Simulation summary

Formula & Symmetry & Theory & Result \\
\hline
rhombohedral ZnIn₂S₄ & - & PET-OMAD-S+D3(BJ) (machine-learned potential) & unit cell volume (hexagonal axes) 455.5 Å³; number of atoms in the cell 21; volume per atom 21.69 Å³ \\
VHfTaO₆ & P4₂nm, #102 & DFT (r2SCAN) & cell volume 208.2 Å³; number of formula units Z 2 \\
Tl2ZnSnS4 & I-42m & DFT (r2SCAN) & cell volume (16 atoms) 401.0 Å³; volume per atom 25.06 Å³ \\
Mg₇Ge₂Bi₂ & P4̄m2, #115 & hybrid DFT (HSE06) & cell volume 1136 Å³; number of atoms in the cell 44 \\
Sr₂Mg₃ZnSn₄ & P4̄m2, #115 & DFT (r2SCAN) & cell volume (10 atoms) 270.3 Å³ \\
CdIn₂SnP₄ & I4̄, #82 & HSE06+D3 & cell volume 393.6 Å³; number of atoms in the cell 16 \\
Nb₂TiTaC₄ & P3m1, #156 & DFT-PBEsol & unit cell volume (Z = 1) 99.28 Å³ \\
CaRuO₂Se & P4/mmm, #123 & SevenNet-l3i5 (machine-learned potential) & unit cell volume (5 atoms) 81.38 Å³ \\
PdNiIn₂Bi & P3m1, #156 & DFT-PBEsol & unit cell volume 101.0 Å³; number of atoms in the cell 5; volume per atom 20.19 Å³ \\
B₂P₃ & Pm, #6 & r²SCAN+rVV10 & unit cell volume 267.4 Å³; number of atoms in the cell 20; volume per atom 13.37 Å³ \\
GaAlPSb & R3m, #160 & PET-MAD-S 1.6+D3(BJ) (machine-learned potential) & volume of the unit cell (hexagonal axes) 289.3 Å³; number of formula units Z 3 \\
Ni₃Cu₃InBi & Pm, #6 & DFT (LDA) & unit cell volume (Z = 1) 106.9 Å³ \\
Sc₂BiO₂ & I4/mmm, #139 & r²SCAN+D3(BJ)-ATM & conventional cell volume 169.0 Å³; number of formula units Z 2; volume per atom 16.90 Å³ \\
Y₄MgIn₂ & R3̄m, #166 & DFT (r2SCAN) & unit cell volume (hexagonal axes, Z = 3) 607.1 Å³ \\
ZrCoCuZn & F-43m & DFT (r2SCAN) & unit-cell volume 232.8 Å³; number of formula units Z 4; volume per atom 14.55 Å³ \\
MoPdSe₄ & P2₁/c, #14 & BEEF-vdW & volume of the conventional unit cell 245.7 Å³; number of atoms in the cell 12 \\
Au₂In & P6₃/mmc, #194 & DFT-PBE & cell volume 118.0 Å³; number of formula units Z 2 \\
FeRu₄Ir₃ & Pmn2₁, #31 & DFT (r2SCAN) & conventional cell volume (Z = 2) 217.8 Å³ \\
MgFe2Ir4Al & P4/mmm & DFT (r2SCAN) & volume of the unit cell (8 atoms) 109.9 Å³ \\
Lu₅Pd₂In₄ & Pbam, #55 & DFT (r2SCAN) & cell volume (22 atoms) 503.1 Å³ \\
YAlN₂ & Pna2₁, #33 & DFT-PBEsol & unit cell volume (16 atoms) 217.3 Å³ \\
Ga₄SeS₅ & Pmm2, #25 & r²SCAN+rVV10 & volume of the conventional unit cell 219.2 Å³; number of formula units Z 1 \\
HgS & P3121 & r²SCAN+D3(BJ) & volume of the unit cell 126.3 Å³; number of formula units Z 3 \\
Au₃Cl₂Br & Immm, #71 & DFT-PBE & conventional cell volume 324.7 Å³; number of formula units Z 2 \\
HgZn₂S₂Se & P3m1, #156 & MACE-MPA-0 (machine-learned potential) & cell volume 140.3 Å³; number of formula units Z 1 \\
Pt₃Si & C2/m, #12 & DFT (r2SCAN) & unit cell volume (16 atoms) 238.2 Å³; volume per atom 14.89 Å³ \\
BaCuSn & C2/m & optPBE-vdW & unit cell volume 362.7 Å³; number of atoms in the cell 12 \\
Co₂Ga₂Sn & P3̄m1, #164 & SG4 & volume of the unit cell (5 atoms) 73.33 Å³; volume per atom 14.67 Å³ \\
AgCuAl₂ & P3̄m1, #164 & PET-OMAD-S (machine-learned potential) & cell volume V (4 atoms) 67.03 Å³; volume per atom 16.76 Å³ \\
La₂Lu₂SiGeO & Cmmm, #65 & r²SCAN+rVV10 & volume of the conventional unit cell 642.4 Å³; number of formula units Z 4 \\
Pd₂AuCu₂ & Cmcm, #63 & DFT-PBEsol & conventional cell volume (Z = 4) 275.3 Å³; volume per atom 13.76 Å³ \\
Ca₂CoPdZn & Imm2, #44 & PET-OMat-S (machine-learned potential) & volume of the conventional unit cell (10 atoms) 204.0 Å³ \\